{"formula": "tetragonal Sc4YMg", "sg": "P4/mmm", "xc": "DFT (PBEsol)", "unit cell volume (6 atoms) [Å³]": 147.5}